DFT results

DFT (r2SCAN) run on Ca2Fe2Ge2C(001) (C2/m, No. 12), CaGe termination above Fe finished: moment within spheres of topmost atoms (Fe) = 1.73 μB
DFT (r2SCAN) run on europium aluminum phosphide Eu3Al2P4 (C2/c, No. 15), (110) surface plane, AlP termination above Eu finished: moment within spheres of topmost atoms (Eu) = 6.84 μB
r2SCAN+rVV10 run on TaS2 (tantalum disulphide) (P63/mmc, No. 194), (0001) surface plane, S termination above Ta finished: moment within spheres of topmost atoms (Ta) = 0.29 μB
DFT (r2SCAN) run on nickel gallium chromium sulfide NiGaCr4S8 (F-43m, No. 216), (110) surface plane, S (out of CrS2) termination above CrS (out of CrS2), NiGaCr2S4 and CrS2 finished: moment within spheres of topmost atoms (Cr) = 2.66 μB, moment within spheres of topmost atoms (Ni) = 0.80 μB
r2SCAN+rVV10 run on AgSb2F12 (silver(II) hexafluoroantimonate) (P-1, No. 2), (101) surface plane, 2 F termination above F finished: moment within spheres of topmost atoms (Ag) = 0.60 μB
r2SCAN+U run on scandium vanadium oxide Sc2V2O7 (P-1, No. 2), (010) surface plane, O termination above O, Sc, V, O and O finished: moment within spheres of topmost atoms (V) = 0.76 μB
r2SCAN+U run on Cs2CoO3 (Cmce), (021) surface, ending in Cs over O (out of CoO), Cs, O, Co (out of CoO), O and 2 O finished: moment within spheres of topmost atoms (O) = 0.50 μB, moment within spheres of topmost atoms (Co) = 2.82 μB
DFT (r2SCAN) run on Ca5AgO6 (C2/m), (10-1) surface, ending in O over Ca5AgO4 finished: moment within spheres of topmost atoms (Ag) = 0.36 μB
r2SCAN+U run on NiP4O11 (P21/c), (100) surface, ending in O over P finished: moment within spheres of topmost atoms (Ni) = 1.73 μB
r2SCAN+U run on perovskite Mn2CrSbO6(101), O termination above O and O finished: moment within spheres of topmost atoms (Mn) = 3.19 μB, moment within spheres of topmost atoms (Cr) = 2.28 μB
r2SCAN+U run on BaMnP2O7(010) (P-1, No. 2), 2 O termination above Mn finished: moment within spheres of topmost atoms (Mn) = 4.23 μB
DFT (r2SCAN) run on L21 Ru2MnSi(110), Ru2MnSi termination above Ru2MnSi finished: moment within spheres of topmost atoms (Mn) = 3.80 μB
r2SCAN+U run on GaMoF6 (R-3), (0001) surface, ending in half a plane of Ga over 3 F finished: moment within spheres of topmost atoms (Mo) = 0.99 μB
DFT (r2SCAN) run on NiAs-type CoSe (P63/mmc), (0001) surface, ending in half a plane of Se over Co finished: moment within spheres of topmost atoms (Co) = 1.69 μB